Task: estimate the DD-r2SCANH with spin-orbit coupling result for NaCaLuF6 (P3).
Answer: energy by which the lowest direct gap exceeds the band gap with the DD-r2SCANH functional 0.00 eV

Q: What does DD-r2SCANH with spin-orbit coupling give for BaIn2Te4 (Cccm)?
A: The energy by which the lowest direct gap exceeds the band gap with the DD-r2SCANH functional is 0.27 eV.

Task: estimate the DD-r2SCANH result for VOF<sub>3</sub> (I4<sub>1</sub>/a).
Answer: energy by which the lowest direct gap exceeds the band gap with the DD-r2SCANH functional 0.00 eV